C22H40N6NiO2 (P-1, no. 2) by r2SCAN+rVV10 → net moment per formula unit 2.00 μB
Cr5NiTe8 (P2/m, no. 10) by SOGGA11 (remark: another spin order may be lower) → net moment per formula unit 14.09 μB
PbCdTeO6 (P312) by r2SCAN meta-GGA → net moment per formula unit 0.00 μB
BaO3Pa (Pm-3m, no. 221) by AM05 (remark: other calculations of this phase find no net moment) → net moment per formula unit 1.00 μB
HfScSi (I4/mmm, no. 139) by DFT (PBE) → net moment per formula unit 0.00 μB
lanthanum dititanate pyrochlore by HSE06 hybrid DFT → net moment per formula unit 0.00 μB
Ba3MnN3 (P63/m, no. 176) by r2SCAN meta-GGA → net moment per formula unit 0.00 μB
Na3MnO4 (I-42m) by PBEsol+SOC (remark: another spin order may be lower) → net moment per formula unit 2.00 μB
CrCsN2 (Fd-3m, no. 227) by r2SCAN meta-GGA → net moment per formula unit 0.99 μB
SrRh2B2 (Fddd) by r2SCAN meta-GGA → net moment per formula unit 0.00 μB
FeNi9Ti2 (P4/mmm, no. 123) by SOGGA → net moment per formula unit 4.79 μB
CuSe4Ta2 (Pmn21, no. 31) by r2SCAN meta-GGA → net moment per formula unit 0.00 μB
SbTeTl2 (P4/mmm, no. 123) by r2SCAN meta-GGA → net moment per formula unit 0.00 μB
AgOsO3 (R-3c) by r2SCAN meta-GGA → net moment per formula unit 0.00 μB
AmF15Pb6 (R3m, no. 160) by r2SCAN meta-GGA → net moment per formula unit 6.00 μB
cubic potassium hexabromoplatinate(IV) by rev-vdW-DF2 → net moment per formula unit 0.00 μB
Zr4NbTe4 (I4/m) by r2SCAN+rVV10 → net moment per formula unit 0.00 μB
Fe2MnO5 (Cmcm, no. 63) by PBE+U (remark: other calculations of this phase find no net moment) → net moment per formula unit 13.00 μB
Br2CoF2K2 (C2/m, no. 12) by optB88-vdW → net moment per formula unit 3.00 μB
Ag3Co2CuSn2 (Amm2, no. 38) by DFT (PBEsol) (remark: another spin order may be lower) → net moment per formula unit 2.49 μB
Fe6MoTi2 (R-3m, no. 166) by r2SCAN meta-GGA → net moment per formula unit 12.88 μB
AgAs2LiSr2 (P-6m2, no. 187) by r2SCAN+rVV10 → net moment per formula unit 0.00 μB
LuPt7 (Fm-3m, no. 225) by r2SCAN meta-GGA → net moment per formula unit 0.00 μB
Fe2OSe (R-3m, no. 166) by DFT (PBEsol) (remark: not the ground state) → net moment per formula unit 6.20 μB